Computed values

BLYP run on Be2CN4Si (I212121) finished: mean electron effective mass = 0.91 m_e
r2SCAN meta-GGA run on B2NP (I-42d) (remark: doubtful) finished: mean electron effective mass = 0.37 m_e
r2SCAN meta-GGA run on CdMgO6TeZn (R3) finished: mean electron effective mass = 0.29 m_e
r2SCAN meta-GGA run on Ac4O4Se4Ti (C2/m) finished: mean electron effective mass = 0.98 m_e
r2SCAN+rVV10 run on CaHLi2P (Cmcm), at the lattice parameters of Li2SrPH finished: mean electron effective mass = 1.08 m_e
r2SCAN+rVV10 run on Br3Lu (C2/m) finished: mean electron effective mass = 0.95 m_e
EV93 run on GaLiSTe (Cc) (remark: doubtful) finished: mean electron effective mass = 0.63 m_e
TASK run on AsOsSb (Pmn21) finished: mean electron effective mass = 0.66 m_e
r2SCAN+rVV10 run on BaYCuTeSe2 (Cmcm) finished: mean electron effective mass = 0.61 m_e
r2SCAN+rVV10 run on BeCl4GaK (P21/m) finished: mean electron effective mass = 1.70 m_e
r2SCAN+rVV10 run on Ba2MgSe3 (Pnma) finished: mean electron effective mass = 0.47 m_e
r2SCAN meta-GGA run on AlGa3P2Sb2 (Pm) finished: mean electron effective mass = 0.14 m_e
r2SCAN+U run on La2NiPtO6 (C2/m) finished: mean electron effective mass = 1.80 m_e
HSE06 hybrid DFT run on ordered Cd0.6Hg0.4Te (R3m) finished: mean electron effective mass = 0.05 m_e
r2SCAN meta-GGA run on DyErO2Te (P21/m) finished: mean electron effective mass = 0.63 m_e
MVS run on SnTe2Zn (P3m1) finished: mean electron effective mass = 0.32 m_e
r2SCAN+rVV10 run on AlCs3P2 (P21/c) finished: mean electron effective mass = 0.41 m_e
r2SCAN meta-GGA run on Au2Na2PRb2Sb (Pm) finished: mean electron effective mass = 0.21 m_e
r2SCAN+rVV10 run on C8H7BrO4 (P21/c) finished: mean electron effective mass = 2.80 m_e
r2SCAN+rVV10 run on AsBa4I2P (P2/m) finished: mean electron effective mass = 0.46 m_e
TASK run on RbZnSb (P-6m2) finished: mean electron effective mass = 0.09 m_e
r2SCAN+U run on CrF6Sr (C2/m) finished: mean electron effective mass = 14.00 m_e
v2-sregTM run on Al5P3Sb2 (R3m) finished: mean electron effective mass = 0.35 m_e
HSE06 hybrid DFT run on Cd3HgSTe3 (R3m) finished: mean electron effective mass = 0.08 m_e
TM run on HgPb5S3Te3 (P3m1) (remark: doubtful) finished: mean electron effective mass = 0.33 m_e
r2SCAN+U run on Sr2NiWO6 (C2/m) finished: mean electron effective mass = 3.10 m_e
r2SCAN meta-GGA run on K4ZrO4 (P-1) finished: mean electron effective mass = 0.56 m_e
r2SCAN+rVV10, without spin-orbit coupling, over all directions run on BiInSe (Pnma) finished: mean electron effective mass = 0.12 m_e
MVS run on Be2N3P (Cmc21) finished: mean electron effective mass = 0.54 m_e
r2SCAN+rVV10 run on C13H11Cl2NO2S (P-1) finished: mean electron effective mass = 2.80 m_e
DFT-LDA run on C6H3I2NSe3 (P-1) (remark: doubtful) finished: mean electron effective mass = 1.34 m_e
r2SCAN+D3(BJ)-ATM run on Cl6GaTl (R-3) finished: mean electron effective mass = 0.47 m_e